Calculated properties

[DFT-r2SCAN] BIrPtTh (space group P3212): ΔEf = -0.91 eV/atom
[DFT-HSE06] F3MnNa (space group Cmcm): HSE06 band gap reduction on ferromagnetic spin alignment = 0.69 eV, HSE06 band gap Eg for ferromagnetic ordering = 4.31 eV